{"formula": "D03 Ta₃W", "xc": "r2SCAN", "formation enthalpy [eV/atom]": -0.04}
{"formula": "cubic Cl₆CsHfRb", "sg": "F-43m, #216", "xc": "PBEsol", "remark": "doubtful", "directionally averaged hole effective mass (harmonic mean) [m_0]": 1.732}
{"formula": "orthorhombic Ag₂AlScSe₄", "sg": "Pmn2₁, #31", "xc": "r2SCAN+rVV10", "DOS-weighted average of E − E_VBM over occupied Se 4p states [eV]": -2.60}
{"formula": "cubic BaMnO₆SrW", "sg": "F-43m, #216", "xc": "r2SCAN+U", "mean atomic volume [Å³/atom]": 13.5}
{"formula": "Ba2Mg3Ag2", "sg": "C2/m", "xc": "r2SCAN", "L*": 85, "a* (CIELAB colour)": 1, "b*": -2, "C*ab": 3}
{"formula": "(111) orthorhombic Ca₂HfO₄ surface", "sg": "Pbam, #55", "case": "terminated by 2 O over CaO", "xc": "r2SCAN", "energy of occupied surface states above the valence band maximum [eV]": 0.30, "energy of the lowest unoccupied surface state below the CBM [eV]": 0.55, "direction-averaged surface stress (tensile positive) [N/m]": 0.1}
{"formula": "orthorhombic magnesium monosulfide", "sg": "Pmmn, #59", "observed": "MgS (rock salt, Fm-3m): formation enthalpy = -346 kJ/mol", "xc": "r2SCAN", "formation enthalpy [eV/atom]": -1.57}
{"formula": "orthorhombic AlCuS₄Sn", "sg": "Imma, #74", "xc": "r2SCAN", "static εr": 12.7}